Calculated properties

Within r2SCAN, harmonic, Pr<sub>2</sub>MgNiO<sub>6</sub> [P31c, #159] is found to have a S<sub>vib</sub>(298 K, r2SCAN) of 194 J/(mol K), a highest optical phonon frequency at the Gamma point calculated with r2SCAN without LO/TO splitting of 740 1/cm, a frequency of the most unstable phonon mode from r2SCAN (negative, or 0 if all modes are stable) of 0 1/cm, a lowest zone-center optical phonon frequency from r2SCAN (imaginary modes shown as negative) of 69 1/cm, a mode-averaged phonon frequency ω<sub>avg</sub> from the r2SCAN meta-GGA of 358 1/cm and a r2SCAN zero-point vibrational energy of 66.5 meV per atom.
Within r2SCAN, harmonic, Cu<sub>3</sub>O<sub>2</sub> [R-3m, #166] is found to have a S<sub>vib</sub>(298 K, r2SCAN) of 138.0 J/(mol K), a highest optical phonon frequency at the Gamma point calculated with r2SCAN without LO/TO splitting of 673 1/cm, a frequency of the most unstable phonon mode from r2SCAN (negative, or 0 if all modes are stable) of 0 1/cm, a lowest zone-center optical phonon frequency from r2SCAN (imaginary modes shown as negative) of 105 1/cm, a mode-averaged phonon frequency ω<sub>avg</sub> from the r2SCAN meta-GGA of 298 1/cm and a r2SCAN zero-point vibrational energy of 55.5 meV per atom.
AlB2-type YB2 [P6/mmm] was studied in r2SCAN, harmonic, where its S<sub>vib</sub>(298 K, r2SCAN) equals 46.2 J/(mol K), its highest optical phonon frequency at the Gamma point calculated with r2SCAN without LO/TO splitting equals 613 1/cm, its frequency of the most unstable phonon mode from r2SCAN (negative, or 0 if all modes are stable) equals 0 1/cm, its lowest zone-center optical phonon frequency from r2SCAN (imaginary modes shown as negative) equals 351 1/cm, its mode-averaged phonon frequency ω<sub>avg</sub> from the r2SCAN meta-GGA equals 405 1/cm and its r2SCAN zero-point vibrational energy equals 75.3 meV per atom.
Within r2SCAN, harmonic, double perovskite Ba<sub>2</sub>ScNbO<sub>6</sub> is found to have a S<sub>vib</sub>(298 K, r2SCAN) of 231 J/(mol K), a highest optical phonon frequency at the Gamma point calculated with r2SCAN without LO/TO splitting of 794 1/cm, a frequency of the most unstable phonon mode from r2SCAN (negative, or 0 if all modes are stable) of 0 1/cm, a lowest zone-center optical phonon frequency from r2SCAN (imaginary modes shown as negative) of 109 1/cm, a mode-averaged phonon frequency ω<sub>avg</sub> from the r2SCAN meta-GGA of 300 1/cm and a r2SCAN zero-point vibrational energy of 55.7 meV per atom.
Within r2SCAN, harmonic, Zn<sub>3</sub>InAlO<sub>6</sub> [R3m, #160] is found to have a S<sub>vib</sub>(298 K, r2SCAN) of 208 J/(mol K), a highest optical phonon frequency at the Gamma point calculated with r2SCAN without LO/TO splitting of 697 1/cm, a frequency of the most unstable phonon mode from r2SCAN (negative, or 0 if all modes are stable) of 0 1/cm, a lowest zone-center optical phonon frequency from r2SCAN (imaginary modes shown as negative) of 55 1/cm, a mode-averaged phonon frequency ω<sub>avg</sub> from the r2SCAN meta-GGA of 358 1/cm and a r2SCAN zero-point vibrational energy of 66.7 meV per atom.
Li<sub>13</sub>Ni<sub>6</sub>Ge<sub>5</sub>O<sub>21</sub>F<sub>3</sub> [Cm, #8] was studied in harmonic phonons (r2SCAN, with PBEsol+U's Born charges), where its S<sub>vib</sub>(298 K, r2SCAN) equals 768 J/(mol K), its highest optical phonon frequency at the Gamma point calculated with r2SCAN without LO/TO splitting equals 715 1/cm, its lowest zone-center optical phonon frequency from r2SCAN (imaginary modes shown as negative) equals 53 1/cm, its mode-averaged phonon frequency ω<sub>avg</sub> from the r2SCAN meta-GGA equals 374 1/cm, its r2SCAN zero-point vibrational energy equals 69.6 meV per atom and its maximum phonon frequency (r2SCAN) equals 726 1/cm.
Within r2SCAN, harmonic, rock-salt zirconium mononitride (ZrN) is found to have a S<sub>vib</sub>(298 K, r2SCAN) of 39.2 J/(mol K), a highest optical phonon frequency at the Gamma point calculated with r2SCAN without LO/TO splitting of 487 1/cm, a frequency of the most unstable phonon mode from r2SCAN (negative, or 0 if all modes are stable) of 0 1/cm, a lowest zone-center optical phonon frequency from r2SCAN (imaginary modes shown as negative) of 487 1/cm, a mode-averaged phonon frequency ω<sub>avg</sub> from the r2SCAN meta-GGA of 328 1/cm and a r2SCAN zero-point vibrational energy of 60.9 meV per atom. When ZrN (Fm-3m) is measured, the standard entropy is 39 J/(mol K) (cubic).
TlV<sub>5</sub>Se<sub>8</sub> [Cm, #8] was studied in r2SCAN, harmonic, where its S<sub>vib</sub>(298 K, r2SCAN) equals 505 J/(mol K), its highest optical phonon frequency at the Gamma point calculated with r2SCAN without LO/TO splitting equals 305 1/cm, its frequency of the most unstable phonon mode from r2SCAN (negative, or 0 if all modes are stable) equals 0 1/cm, its lowest zone-center optical phonon frequency from r2SCAN (imaginary modes shown as negative) equals 24 1/cm, its mode-averaged phonon frequency ω<sub>avg</sub> from the r2SCAN meta-GGA equals 159 1/cm and its r2SCAN zero-point vibrational energy equals 29.5 meV per atom.
Within r2SCAN, harmonic, Al<sub>2</sub>TiO<sub>5</sub> (aluminium titanate) [C2/c, #15] is found to have a S<sub>vib</sub>(298 K, r2SCAN) of 103.2 J/(mol K), a highest optical phonon frequency at the Gamma point calculated with r2SCAN without LO/TO splitting of 827 1/cm, a frequency of the most unstable phonon mode from r2SCAN (negative, or 0 if all modes are stable) of 0 1/cm, a lowest zone-center optical phonon frequency from r2SCAN (imaginary modes shown as negative) of 89 1/cm, a mode-averaged phonon frequency ω<sub>avg</sub> from the r2SCAN meta-GGA of 451 1/cm and a r2SCAN zero-point vibrational energy of 83.9 meV per atom. Experiment gives Al2TiO5 (rhomb, Cmcm) a standard entropy of 109.6 J/(mol K) (298 K).
TiMoB<sub>2</sub> [Amm2, #38] was studied in r2SCAN, harmonic, where its S<sub>vib</sub>(298 K, r2SCAN) equals 54.0 J/(mol K), its highest optical phonon frequency at the Gamma point calculated with r2SCAN without LO/TO splitting equals 682 1/cm, its frequency of the most unstable phonon mode from r2SCAN (negative, or 0 if all modes are stable) equals 0 1/cm, its lowest zone-center optical phonon frequency from r2SCAN (imaginary modes shown as negative) equals 263 1/cm, its mode-averaged phonon frequency ω<sub>avg</sub> from the r2SCAN meta-GGA equals 434 1/cm and its r2SCAN zero-point vibrational energy equals 80.8 meV per atom.
BaGa<sub>2</sub>GeSe<sub>6</sub> (BGGSe) [P1, #1] was studied in r2SCAN, harmonic, where its S<sub>vib</sub>(298 K, r2SCAN) equals 397 J/(mol K), its highest optical phonon frequency at the Gamma point calculated with r2SCAN without LO/TO splitting equals 291 1/cm, its frequency of the most unstable phonon mode from r2SCAN (negative, or 0 if all modes are stable) equals 0 1/cm, its lowest zone-center optical phonon frequency from r2SCAN (imaginary modes shown as negative) equals 44 1/cm, its mode-averaged phonon frequency ω<sub>avg</sub> from the r2SCAN meta-GGA equals 146 1/cm and its r2SCAN zero-point vibrational energy equals 27.1 meV per atom.
Pr<sub>5</sub>Si<sub>4</sub> [P4<sub>1</sub>2<sub>1</sub>2, #92] was studied in r2SCAN, harmonic, where its S<sub>vib</sub>(298 K, r2SCAN) equals 331.2 J/(mol K), its highest optical phonon frequency at the Gamma point calculated with r2SCAN without LO/TO splitting equals 343 1/cm, its frequency of the most unstable phonon mode from r2SCAN (negative, or 0 if all modes are stable) equals 0 1/cm, its lowest zone-center optical phonon frequency from r2SCAN (imaginary modes shown as negative) equals 47 1/cm, its mode-averaged phonon frequency ω<sub>avg</sub> from the r2SCAN meta-GGA equals 154 1/cm and its r2SCAN zero-point vibrational energy equals 28.6 meV per atom.
Within r2SCAN, harmonic, Ir3Ge7 [Im-3m] is found to have a S<sub>vib</sub>(298 K, r2SCAN) of 324 J/(mol K), a highest optical phonon frequency at the Gamma point calculated with r2SCAN without LO/TO splitting of 282 1/cm, a frequency of the most unstable phonon mode from r2SCAN (negative, or 0 if all modes are stable) of 0 1/cm, a lowest zone-center optical phonon frequency from r2SCAN (imaginary modes shown as negative) of 81 1/cm, a mode-averaged phonon frequency ω<sub>avg</sub> from the r2SCAN meta-GGA of 169 1/cm and a r2SCAN zero-point vibrational energy of 31.4 meV per atom.
Within r2SCAN, harmonic, Ti5Sn3O [P63/mcm] is found to have a S<sub>vib</sub>(298 K, r2SCAN) of 261.0 J/(mol K), a highest optical phonon frequency at the Gamma point calculated with r2SCAN without LO/TO splitting of 433 1/cm, a frequency of the most unstable phonon mode from r2SCAN (negative, or 0 if all modes are stable) of 0 1/cm, a lowest zone-center optical phonon frequency from r2SCAN (imaginary modes shown as negative) of 93 1/cm, a mode-averaged phonon frequency ω<sub>avg</sub> from the r2SCAN meta-GGA of 201 1/cm and a r2SCAN zero-point vibrational energy of 37.4 meV per atom.
Within r2SCAN, harmonic, SrBiO<sub>3</sub> [P2<sub>1</sub>/c, #14] is found to have a S<sub>vib</sub>(298 K, r2SCAN) of 139.0 J/(mol K), a highest optical phonon frequency at the Gamma point calculated with r2SCAN without LO/TO splitting of 559 1/cm, a frequency of the most unstable phonon mode from r2SCAN (negative, or 0 if all modes are stable) of 0 1/cm, a lowest zone-center optical phonon frequency from r2SCAN (imaginary modes shown as negative) of 60 1/cm, a mode-averaged phonon frequency ω<sub>avg</sub> from the r2SCAN meta-GGA of 245 1/cm and a r2SCAN zero-point vibrational energy of 45.6 meV per atom.
Within r2SCAN, harmonic, HfMoN [P4/nmm, #129] is found to have a S<sub>vib</sub>(298 K, r2SCAN) of 70.2 J/(mol K), a highest optical phonon frequency at the Gamma point calculated with r2SCAN without LO/TO splitting of 580 1/cm, a frequency of the most unstable phonon mode from r2SCAN (negative, or 0 if all modes are stable) of 0 1/cm, a lowest zone-center optical phonon frequency from r2SCAN (imaginary modes shown as negative) of 121 1/cm, a mode-averaged phonon frequency ω<sub>avg</sub> from the r2SCAN meta-GGA of 290 1/cm and a r2SCAN zero-point vibrational energy of 53.9 meV per atom.
Er<sub>2</sub>PtAu [Pmc2<sub>1</sub>, #26] was studied in r2SCAN, harmonic, where its S<sub>vib</sub>(298 K, r2SCAN) equals 187.2 J/(mol K), its highest optical phonon frequency at the Gamma point calculated with r2SCAN without LO/TO splitting equals 136 1/cm, its frequency of the most unstable phonon mode from r2SCAN (negative, or 0 if all modes are stable) equals 0 1/cm, its lowest zone-center optical phonon frequency from r2SCAN (imaginary modes shown as negative) equals 61 1/cm, its mode-averaged phonon frequency ω<sub>avg</sub> from the r2SCAN meta-GGA equals 92 1/cm and its r2SCAN zero-point vibrational energy equals 17.1 meV per atom.
LaRh<sub>3</sub>Sb<sub>2</sub> [C2/m, #12] was studied in r2SCAN, harmonic, where its S<sub>vib</sub>(298 K, r2SCAN) equals 227.4 J/(mol K), its highest optical phonon frequency at the Gamma point calculated with r2SCAN without LO/TO splitting equals 251 1/cm, its frequency of the most unstable phonon mode from r2SCAN (negative, or 0 if all modes are stable) equals 0 1/cm, its lowest zone-center optical phonon frequency from r2SCAN (imaginary modes shown as negative) equals 48 1/cm, its mode-averaged phonon frequency ω<sub>avg</sub> from the r2SCAN meta-GGA equals 138 1/cm and its r2SCAN zero-point vibrational energy equals 25.7 meV per atom.
SrZr<sub>5</sub>O<sub>11</sub> [Cmcm, #63] was studied in r2SCAN, harmonic, where its S<sub>vib</sub>(298 K, r2SCAN) equals 345 J/(mol K), its highest optical phonon frequency at the Gamma point calculated with r2SCAN without LO/TO splitting equals 840 1/cm, its frequency of the most unstable phonon mode from r2SCAN (negative, or 0 if all modes are stable) equals 0 1/cm, its lowest zone-center optical phonon frequency from r2SCAN (imaginary modes shown as negative) equals 49 1/cm, its mode-averaged phonon frequency ω<sub>avg</sub> from the r2SCAN meta-GGA equals 343 1/cm and its r2SCAN zero-point vibrational energy equals 63.9 meV per atom.
Within r2SCAN, harmonic, Pt<sub>6</sub>AuZn<sub>5</sub> [Immm, #71] is found to have a S<sub>vib</sub>(298 K, r2SCAN) of 472 J/(mol K), a highest optical phonon frequency at the Gamma point calculated with r2SCAN without LO/TO splitting of 210 1/cm, a frequency of the most unstable phonon mode from r2SCAN (negative, or 0 if all modes are stable) of 0 1/cm, a lowest zone-center optical phonon frequency from r2SCAN (imaginary modes shown as negative) of 62 1/cm, a mode-averaged phonon frequency ω<sub>avg</sub> from the r2SCAN meta-GGA of 129 1/cm and a r2SCAN zero-point vibrational energy of 24.0 meV per atom.
Within r2SCAN, harmonic, SrNiSi<sub>3</sub> [I4mm, #107] is found to have a S<sub>vib</sub>(298 K, r2SCAN) of 133.0 J/(mol K), a highest optical phonon frequency at the Gamma point calculated with r2SCAN without LO/TO splitting of 352 1/cm, a frequency of the most unstable phonon mode from r2SCAN (negative, or 0 if all modes are stable) of 0 1/cm, a lowest zone-center optical phonon frequency from r2SCAN (imaginary modes shown as negative) of 149 1/cm, a mode-averaged phonon frequency ω<sub>avg</sub> from the r2SCAN meta-GGA of 220 1/cm and a r2SCAN zero-point vibrational energy of 40.9 meV per atom.
Within r2SCAN, harmonic, NaCl-type scandium antimonide (ScSb) is found to have a S<sub>vib</sub>(298 K, r2SCAN) of 71.2 J/(mol K), a highest optical phonon frequency at the Gamma point calculated with r2SCAN without LO/TO splitting of 210 1/cm, a frequency of the most unstable phonon mode from r2SCAN (negative, or 0 if all modes are stable) of 0 1/cm, a lowest zone-center optical phonon frequency from r2SCAN (imaginary modes shown as negative) of 210 1/cm, a mode-averaged phonon frequency ω<sub>avg</sub> from the r2SCAN meta-GGA of 151 1/cm and a r2SCAN zero-point vibrational energy of 28.1 meV per atom.
Ag<sub>6</sub>GeO<sub>4</sub>(SO<sub>4</sub>) [I4<sub>1</sub>/amd, #141] was studied in r2SCAN, harmonic, where its S<sub>vib</sub>(298 K, r2SCAN) equals 454 J/(mol K), its highest optical phonon frequency at the Gamma point calculated with r2SCAN without LO/TO splitting equals 1079 1/cm, its frequency of the most unstable phonon mode from r2SCAN (negative, or 0 if all modes are stable) equals 0 1/cm, its lowest zone-center optical phonon frequency from r2SCAN (imaginary modes shown as negative) equals 44 1/cm, its mode-averaged phonon frequency ω<sub>avg</sub> from the r2SCAN meta-GGA equals 324 1/cm and its r2SCAN zero-point vibrational energy equals 60.2 meV per atom.
Pd<sub>8</sub>Te [I4/mmm, #139] was studied in r2SCAN, harmonic, where its S<sub>vib</sub>(298 K, r2SCAN) equals 355.5 J/(mol K), its highest optical phonon frequency at the Gamma point calculated with r2SCAN without LO/TO splitting equals 184 1/cm, its frequency of the most unstable phonon mode from r2SCAN (negative, or 0 if all modes are stable) equals 0 1/cm, its lowest zone-center optical phonon frequency from r2SCAN (imaginary modes shown as negative) equals 63 1/cm, its mode-averaged phonon frequency ω<sub>avg</sub> from the r2SCAN meta-GGA equals 128 1/cm and its r2SCAN zero-point vibrational energy equals 23.7 meV per atom.
Ti<sub>2</sub>Fe<sub>2</sub>Ir<sub>2</sub>ZnSi [P-4m2, #115] was studied in r2SCAN, harmonic, where its S<sub>vib</sub>(298 K, r2SCAN) equals 206.4 J/(mol K), its highest optical phonon frequency at the Gamma point calculated with r2SCAN without LO/TO splitting equals 399 1/cm, its frequency of the most unstable phonon mode from r2SCAN (negative, or 0 if all modes are stable) equals 0 1/cm, its lowest zone-center optical phonon frequency from r2SCAN (imaginary modes shown as negative) equals 120 1/cm, its mode-averaged phonon frequency ω<sub>avg</sub> from the r2SCAN meta-GGA equals 227 1/cm and its r2SCAN zero-point vibrational energy equals 42.3 meV per atom.
BaCu<sub>2</sub>Se<sub>2</sub> [Pnma, #62] was studied in r2SCAN, harmonic, where its S<sub>vib</sub>(298 K, r2SCAN) equals 211.5 J/(mol K), its highest optical phonon frequency at the Gamma point calculated with r2SCAN without LO/TO splitting equals 196 1/cm, its frequency of the most unstable phonon mode from r2SCAN (negative, or 0 if all modes are stable) equals 0 1/cm, its lowest zone-center optical phonon frequency from r2SCAN (imaginary modes shown as negative) equals 47 1/cm, its mode-averaged phonon frequency ω<sub>avg</sub> from the r2SCAN meta-GGA equals 114 1/cm and its r2SCAN zero-point vibrational energy equals 21.3 meV per atom.
V2MnB2 [P4/mbm] was studied in r2SCAN, harmonic, where its S<sub>vib</sub>(298 K, r2SCAN) equals 72.0 J/(mol K), its highest optical phonon frequency at the Gamma point calculated with r2SCAN without LO/TO splitting equals 754 1/cm, its frequency of the most unstable phonon mode from r2SCAN (negative, or 0 if all modes are stable) equals 0 1/cm, its lowest zone-center optical phonon frequency from r2SCAN (imaginary modes shown as negative) equals 199 1/cm, its mode-averaged phonon frequency ω<sub>avg</sub> from the r2SCAN meta-GGA equals 416 1/cm and its r2SCAN zero-point vibrational energy equals 77.4 meV per atom.
Within r2SCAN, harmonic, Cr<sub>3</sub>B<sub>4</sub> [Immm, #71] is found to have a S<sub>vib</sub>(298 K, r2SCAN) of 89.6 J/(mol K), a highest optical phonon frequency at the Gamma point calculated with r2SCAN without LO/TO splitting of 928 1/cm, a frequency of the most unstable phonon mode from r2SCAN (negative, or 0 if all modes are stable) of 0 1/cm, a lowest zone-center optical phonon frequency from r2SCAN (imaginary modes shown as negative) of 223 1/cm, a mode-averaged phonon frequency ω<sub>avg</sub> from the r2SCAN meta-GGA of 477 1/cm and a r2SCAN zero-point vibrational energy of 88.7 meV per atom. Experimentally, it has a standard entropy of 91.8 J/(mol K) (orthorhombic, 298 K).
MnFeNi<sub>2</sub>B<sub>4</sub> [Pm, #6] was studied in r2SCAN, harmonic, where its S<sub>vib</sub>(298 K, r2SCAN) equals 129.6 J/(mol K), its highest optical phonon frequency at the Gamma point calculated with r2SCAN without LO/TO splitting equals 785 1/cm, its frequency of the most unstable phonon mode from r2SCAN (negative, or 0 if all modes are stable) equals 0 1/cm, its lowest zone-center optical phonon frequency from r2SCAN (imaginary modes shown as negative) equals 194 1/cm, its mode-averaged phonon frequency ω<sub>avg</sub> from the r2SCAN meta-GGA equals 399 1/cm and its r2SCAN zero-point vibrational energy equals 74.2 meV per atom.
Ni<sub>4</sub>AlSi<sub>3</sub> [R3, #146] was studied in r2SCAN, harmonic, where its S<sub>vib</sub>(298 K, r2SCAN) equals 191.2 J/(mol K), its highest optical phonon frequency at the Gamma point calculated with r2SCAN without LO/TO splitting equals 408 1/cm, its frequency of the most unstable phonon mode from r2SCAN (negative, or 0 if all modes are stable) equals 0 1/cm, its lowest zone-center optical phonon frequency from r2SCAN (imaginary modes shown as negative) equals 147 1/cm, its mode-averaged phonon frequency ω<sub>avg</sub> from the r2SCAN meta-GGA equals 250 1/cm and its r2SCAN zero-point vibrational energy equals 46.5 meV per atom.
Within r2SCAN, harmonic, Hf<sub>4</sub>CdC<sub>3</sub> [P6<sub>3</sub>/mmc, #194] is found to have a S<sub>vib</sub>(298 K, r2SCAN) of 204.8 J/(mol K), a highest optical phonon frequency at the Gamma point calculated with r2SCAN without LO/TO splitting of 650 1/cm, a frequency of the most unstable phonon mode from r2SCAN (negative, or 0 if all modes are stable) of 0 1/cm, a lowest zone-center optical phonon frequency from r2SCAN (imaginary modes shown as negative) of 26 1/cm, a mode-averaged phonon frequency ω<sub>avg</sub> from the r2SCAN meta-GGA of 301 1/cm and a r2SCAN zero-point vibrational energy of 56.1 meV per atom.
Cu2CdGeTeSe3 [Cm] was studied in r2SCAN, harmonic, where its S<sub>vib</sub>(298 K, r2SCAN) equals 318.4 J/(mol K), its highest optical phonon frequency at the Gamma point calculated with r2SCAN without LO/TO splitting equals 254 1/cm, its frequency of the most unstable phonon mode from r2SCAN (negative, or 0 if all modes are stable) equals 0 1/cm, its lowest zone-center optical phonon frequency from r2SCAN (imaginary modes shown as negative) equals 46 1/cm, its mode-averaged phonon frequency ω<sub>avg</sub> from the r2SCAN meta-GGA equals 136 1/cm and its r2SCAN zero-point vibrational energy equals 25.3 meV per atom.